DFT results

compound, space group, case, functional, remark, magnetization M [μB per atom]
HfCuSiAs, "P4/nmm, No. 129", -, DFT-r2SCAN, -, 0.00
NbFe4Rh, "F-43m, No. 216", spins parallel, DFT-PBEsol, -, 1.04
CdZn2S3, C2221, -, DFT-r2SCAN, -, 0.00
Ni4N (tetranickel nitride), "Pm-3m, No. 221", -1.6% biaxial strain in the (001) plane, OFR2, -, 0.26
MnNi3Ga2, "P-3m1, No. 164", -, PBEsol+SOC, -, 0.64
MnTi2S6, "P-3m1, No. 164", -, r2SCAN+rVV10, -, 0.33
spinel magnesium chromite, -, -, r2SCAN+U, -, 0.00
La4ScIn3, "I4/mmm, No. 139", -, DFT-r2SCAN, -, 0.00
Ni3FeSe8, C2/m, -, r2SCAN+rVV10, -, 0.00
Sb3AsTe3, "R-3m, No. 166", -, r2SCAN+rVV10, -, 0.00
HgMo3S6, P6322, -, r2SCAN+rVV10, -, 0.00
Mg5Te4S, "I-4m2, No. 119", -, HSEsol, -, 0.00
MnZnGe, "P4/nmm, No. 129", -, DFT-r2SCAN, the magnetic order is undecided, 0.00
FrRa2Co2F9, "R3m, No. 160", -, r2SCAN+U, -, 0.00
KEuPdO3, C2/m, "(100) surface, 18.9 Å film", DFT-PBEsol, -, 1.00
In4MnPd5, "P4/mmm, No. 123", -, DFT-r2SCAN, not the ground state, 0.44